Q: What does SevenNet-l3i5 (machine-learned potential) give for AgBa2Ga (space group R3m, rhombohedral)?
A: The unit cell volume (hexagonal axes) is 545.8 Å³ and the number of formula units Z is 3.

Task: estimate the LDA result for AlGeHSr (space group P3m1, trigonal).
Answer: unit cell volume 72.92 Å³ and number of atoms in the cell 4

Q: What does MACE-MPA-0 (machine-learned potential) give for HfZr2Sc3CoBi2 (space group Amm2)?
A: The unit cell volume is 396.2 Å³ and the number of atoms in the cell is 18.

Task: estimate the rSCAN result for LaPd2Sn (space group R-3m, rhombohedral).
Answer: unit cell volume (hexagonal axes) 270.3 Å³ and number of atoms in the cell 12

Task: estimate the r2SCAN result for AgGa (space group P-6m2, hexagonal).
Answer: unit cell volume 33.96 Å³ and number of formula units Z 1

Q: What does MACE-MPA-0 (machine-learned potential) give for CdSiCS (space group P3m1)?
A: The unit cell volume is 75.14 Å³ and the number of atoms in the cell is 4.

Task: estimate the r2SCAN+rVV10 result for Pb2PuRb3S6 (space group C2/m, monoclinic).
Answer: unit cell volume (Z = 2) 689.8 Å³ and volume per atom 28.74 Å³

Task: estimate the PBE result for BiVO4 (space group R3).
Answer: unit cell volume (hexagonal axes) 1373 Å³ and number of formula units Z 9

Q: What does PBEsol give for Ag2RuSc2 (space group I4/mmm, tetragonal)?
A: The unit cell volume is 172.0 Å³ and the number of formula units Z is 2.

Task: estimate the r2SCAN result for CuS2Sc (space group R3m, rhombohedral).
Answer: unit cell volume (hexagonal axes, 24 atoms) 475.7 Å³ and volume per atom 19.82 Å³

Q: What does MACE-MPA-0 (machine-learned potential) give for GeHfN4Sn2 (space group Cm, monoclinic)?
A: The unit cell volume (16 atoms) is 250.4 Å³ and the volume per atom is 15.65 Å³.

Task: estimate the r2SCAN result for Ba2O4Pt (space group Cmmm, orthorhombic).
Answer: unit cell volume (14 atoms) 273.6 Å³

Q: What does MACE-MPA-0 (machine-learned potential) give for As3B5NP (space group Imm2, orthorhombic)?
A: The unit cell volume (Z = 2) is 238.4 Å³.

Q: What does r2SCAN+rVV10 give for AsBrHg3Se4 (space group P6_3mc, hexagonal)?
A: The unit cell volume is 493.6 Å³ and the number of formula units Z is 2.

Q: What does r2SCAN give for Ba4SrH4(CN2)3 (space group R-3m)?
A: The unit cell volume (hexagonal axes, Z = 3) is 1070 Å³.

Task: estimate the r2SCAN result for IrY2Zn (space group P2_1/m, monoclinic).
Answer: unit cell volume 178.1 Å³ and number of atoms in the cell 8

Task: estimate the PBEsol result for Fe2SeTe (space group P-6m2).
Answer: unit cell volume 64.32 Å³, number of formula units Z 1 and volume per atom 16.08 Å³

Q: What does r2SCAN give for Au7Ba2Zn (space group P-4m2, tetragonal)?
A: The unit cell volume (Z = 1) is 242.2 Å³.

Task: estimate the PBEsol result for M'-LuTaO4 (space group P2/c).
Answer: unit cell volume (Z = 2) 141.6 Å³

Q: What does r2SCAN+rVV10 give for As2PtTe3Y6 (space group C2/m, monoclinic)?
A: The unit cell volume is 643.7 Å³ and the number of atoms in the cell is 24.

Task: estimate the r2SCAN result for EuNi2Sb2 (space group I4/mmm, tetragonal).
Answer: unit cell volume 205.3 Å³ and number of formula units Z 2

Task: estimate the r2SCAN result for AlAs6Ga3In3Sb (space group Cm, monoclinic).
Answer: unit cell volume 725.3 Å³ and number of atoms in the cell 28

Task: estimate the r2SCAN result for AsBr2Hg2Rb (space group P-4m2, tetragonal).
Answer: unit cell volume 204.2 Å³ and number of atoms in the cell 6

Q: What does optB88-vdW give for PdTe2 (space group Pnnm, orthorhombic)?
A: The unit cell volume (6 atoms) is 162.4 Å³.

Q: What does PET-MAD (a learned potential that was trained on r2SCAN), at its own relaxed structure and not DFT's give for alpha-ClIn?
A: The unit cell volume is 1866 Å³, the number of atoms in the cell is 64 and the volume per atom is 29.16 Å³.

Task: estimate the PET-MAD-S 1.6 (machine-learned potential) result for beta-SrCN2 (space group R-3m).
Answer: unit cell volume (hexagonal axes, 12 atoms) 208.2 Å³ and volume per atom 17.35 Å³

Task: estimate the HSE12s result for PtAl4Ga (space group P4/mmm).
Answer: unit cell volume 106.2 Å³, number of formula units Z 1 and volume per atom 17.70 Å³

Q: What does r2SCAN+rVV10 give for CsHfPS5 (space group P-1, triclinic)?
A: The unit cell volume is 436.0 Å³ and the number of atoms in the cell is 16.

Q: What does PET-OMat-S (machine-learned potential) give for C6Y (space group Pm-3m, cubic)?
A: The unit cell volume is 65.71 Å³ and the number of formula units Z is 1.

Q: What does r2SCAN+rVV10 give for C19H15N3 (space group P-1, triclinic)?
A: The unit cell volume (74 atoms) is 691.2 Å³.

Q: What does PBE give for AgCoCu6 (space group P4/mmm, tetragonal)?
A: The unit cell volume (8 atoms) is 100.3 Å³ and the volume per atom is 12.53 Å³.

Q: What does AM05 give for AgZn2InS4 (space group I-42m)?
A: The unit cell volume is 345.6 Å³, the number of formula units Z is 2 and the volume per atom is 21.60 Å³.